nickel ruthenium germanide (Ni2RuGe) [Fm-3m, cubic]; PET-OMat-S (machine-learned potential); cell volume 199.3 Å³; number of atoms in the cell 16
bismuth nickel telluride (BiNiTe) [P2_13, cubic]; DFT-r2SCAN; cell volume 270.5 Å³; number of formula units Z 4